Computed values

C5FeO5 (#15) (biaxially strained by -1% in the (001) plane) was studied in evGW0@r²SCAN, where its calculated E_g^dir equals 6.808 eV.
Within M05-2X, La5AgS8 (I-4) is found to have a calculated E_g^dir of 5.032 eV.
half-Heusler TiIrAs (F-43m) (at 4 GPa) was studied in HSE06, where its calculated E_g^dir equals 1.826 eV.
Within HSE06, PdSe6Br2 (#2) is found to have a calculated E_g^dir of 1.619 eV.